Simulation summary

Within r2SCAN+rVV10, KCaCu2Sb2 in P-3m1 is found to have a unit cell volume of 156.2 Å³ and a number of formula units Z of 1.
Be8PbSi8Sb15 in C2 was studied in PBEsol, where its unit cell volume equals 1550 Å³ and its number of atoms in the cell equals 64.
Within r2SCAN+D3(BJ)-ATM, RbKCs₂Te₂ in P4̄m2, No. 115 is found to have a unit cell volume of 322.9 Å³ and a number of formula units Z of 1.
Within BEEF-vdW, BiIr₂SbP₂ in P2₁, No. 4 is found to have a unit cell volume (12 atoms) of 238.4 Å³.